According to r²SCAN+rVV10, MgAl2S4 (No. 166) has a shear elastic modulus of 24 GPa and an elastic modulus (E) of 60 GPa. At the DFT (r2SCAN) level, Ca2Zn2Ga (C2/m) shows a shear elastic modulus of 27.0 GPa, an elastic modulus (E) of 67.6 GPa, a Poisson's ratio σ of 0.25, a theoretical density of 4.07 g/cm³, a B of 45.0 GPa and an elastic anisotropy (universal index) of 0.17. According to DFT (r2SCAN), MgNbPd6 (No. 123) has a shear elastic modulus of 73.4 GPa, an elastic modulus (E) of 193 GPa, a Poisson's ratio σ of 0.31, a theoretical density of 10.3 g/cm³, a B of 170 GPa and an elastic anisotropy (universal index) of 0.81. At the DFT (r2SCAN) level, CaCuAuGa2 (No. 119) shows a shear elastic modulus of 19.9 GPa, an elastic modulus (E) of 55.0 GPa, a Poisson's ratio σ of 0.38, a theoretical density of 7.70 g/cm³, a B of 76.7 GPa and an elastic anisotropy (universal index) of 0.54. According to DFT (r2SCAN), Y2Co5B4 (No. 69) has a shear elastic modulus of 108 GPa, an elastic modulus (E) of 273 GPa, a Poisson's ratio σ of 0.26, a theoretical density of 6.96 g/cm³, a B of 190 GPa and an elastic anisotropy (universal index) of 0.32. At the r²SCAN+rVV10 level, InSeS (No. 14) shows a shear elastic modulus of 18.3 GPa, an elastic modulus (E) of 46.9 GPa, a Poisson's ratio σ of 0.28, a theoretical density of 4.84 g/cm³, a B of 34.6 GPa and an elastic anisotropy (universal index) of 0.42. At the DFT (r2SCAN) level, CaY2MgAu4 (No. 166) shows a shear elastic modulus of 22.7 GPa, an elastic modulus (E) of 62.4 GPa, a Poisson's ratio σ of 0.37, a theoretical density of 9.84 g/cm³, a B of 82.4 GPa and an elastic anisotropy (universal index) of 0.62. At the r²SCAN+rVV10 level, Cu2CdSiTe2Se2 (No. 42) shows a shear elastic modulus of 24 GPa and an elastic modulus (E) of 64 GPa.